First-principles data

Task: estimate the r2SCAN+rVV10 result for Lu6PtCl10 (P-1).
Answer: conventional cell volume (Z = 1) 442.9 Å³

Q: What does optPBE-vdW give for AsS2 (C2/m)?
A: The unit cell volume is 292.6 Å³ and the number of atoms in the cell is 12.

Task: estimate the r2SCAN+rVV10 result for AgHgCdInS$_{4}$ (#82).
Answer: volume of the conventional unit cell (16 atoms) 396.0 Å³

Task: estimate the r2SCAN+rVV10 result for Mg$_{3}$Zn$_{12}$GeF$_{32}$ (#5).
Answer: volume of the conventional unit cell (Z = 2) 1083 Å³

Task: estimate the HSE06 result for Ga$_{3}$BNSb$_{3}$ (#8).
Answer: cell volume (Z = 2) 347.8 Å³

Q: What does MACE-MPA-0 (machine-learned potential) give for K$_{3}$B$_{2}$Ta$_{2}$NbO$_{12}$ (#38)?
A: The unit-cell volume is 543.4 Å³, the number of atoms in the cell is 40 and the volume per atom is 13.58 Å³.

Task: estimate the SevenNet-l3i5 (machine-learned potential) result for Pb$_{2}$ZrNbO$_{6}$ (#99).
Answer: volume of the unit cell (10 atoms) 146.4 Å³

Q: What does vdW-DF-cx give for Ta$_{2}$Mo$_{4}$C$_{3}$N$_{3}$ (#156)?
A: The volume of the conventional unit cell is 122.5 Å³, the number of atoms in the cell is 12 and the volume per atom is 10.21 Å³.

Task: estimate the HSE06 result for Cu$_{2}$CdI$_{4}$ (#42).
Answer: volume of the conventional unit cell 964.6 Å³, number of formula units Z 4 and volume per atom 34.45 Å³

Task: estimate the r2SCAN+U result for Rb2CrO4 (Fddd).
Answer: unit cell volume (56 atoms) 1130 Å³ and volume per atom 20.18 Å³

Task: estimate the PBEsol result for KAgHfS$_{3}$ (#63).
Answer: unit cell volume 529.4 Å³, number of formula units Z 4 and volume per atom 22.06 Å³

Task: estimate the r2SCAN result for calcium pyroniobate (#162).
Answer: unit cell volume (Z = 1) 212.9 Å³

Task: estimate the r2SCAN result for CaLaC (R3m).
Answer: unit-cell volume (hexagonal axes) 253.6 Å³, number of formula units Z 3 and volume per atom 28.18 Å³

Task: estimate the r2SCAN+D3(BJ)-ATM result for cadmium(II) selenide (#136).
Answer: unit cell volume 239.3 Å³, number of atoms in the cell 8 and volume per atom 29.92 Å³

Task: estimate the PBE result for Sc$_{3}$YN (#221).
Answer: conventional cell volume (5 atoms) 100.3 Å³

Q: What does r2SCAN give for tellurium(VI) oxide (#5)?
A: The unit cell volume (Z = 4) is 206.1 Å³.

Task: estimate the PET-OMat-S (machine-learned potential) result for B$_{2}$PN (#115).
Answer: unit cell volume (Z = 1) 35.10 Å³ and volume per atom 8.775 Å³

Q: What does r2SCAN give for Cu2ZnGeS2Te2 (C2)?
A: The unit-cell volume (16 atoms) is 360.3 Å³.

Q: What does HSE06 give for GaGe$_{3}$C$_{3}$N (#6)?
A: The volume of the unit cell is 94.00 Å³ and the number of atoms in the cell is 8.

Q: What does LDA give for AlSiS$_{3}$ (#162)?
A: The cell volume V is 186.2 Å³, the number of atoms in the cell is 10 and the volume per atom is 18.62 Å³.

Task: estimate the PBE result for Ga$_{5}$AlP$_{2}$As$_{4}$ (#146).
Answer: volume of the unit cell (hexagonal axes, Z = 3) 827.1 Å³

Task: estimate the PBE result for LiSe (#194).
Answer: unit cell volume 157.7 Å³ and number of atoms in the cell 8

Task: estimate the MACE-MPA-0 (a learned potential that was trained on PBE), at its own relaxed structure and not DFT's result for FeB-type YNi (#62).
Answer: cell volume V 162.2 Å³ and number of formula units Z 4

Q: What does PBEsol give for SrCuSF (P4/nmm)?
A: The unit cell volume (Z = 2) is 130.5 Å³ and the volume per atom is 16.31 Å³.